Calculated properties

formula & symmetry & case & method & result \\
\hline
Na2MnGeO4 & Pc & Cu substituting for Mn, 1 in 4 & DD-r2SCANH & calculated energy gap between occupied and unoccupied states 4.559 eV; total spin moment per cell 16 μ_B; largest on-site spin moment 4.293 μ_B \\
TaNb2Mn & I4/mmm & - & r2SCAN meta-GGA & average Bader charge of Ta 0.22 e; average Bader charge of Nb 0.24 e; average Bader charge of Mn -0.70 e \\
tetrachlorodiphosphine & P2_1/c & - & r2SCAN meta-GGA & r2SCAN high-frequency relative permittivity 3.71 \\
CaPtAl2Si & I4mm & - & r2SCAN meta-GGA & CIELAB lightness L* 78; CIELAB red-green coordinate a* -2; b* value -2; colour coordinate C* (CIELAB) 3 \\